Calculated properties

Task: estimate the r2SCAN result for Mo2Si in I4/mcm.
Answer: energy above the ground-state hull 61 meV atom⁻¹, cohesive energy per atom 5.62 eV atom⁻¹, electronic DOS g(EF) 0.72 per eV per atom, γ_band 5.10 mJ/(mol K²) and crystal density 8.44 g cm⁻³

Q: What does PET-OMAD-S (machine-learned potential) give for AlCo2Si2 in P-3m1?
A: The S(298.15 K) is 105.40 J/(mol K).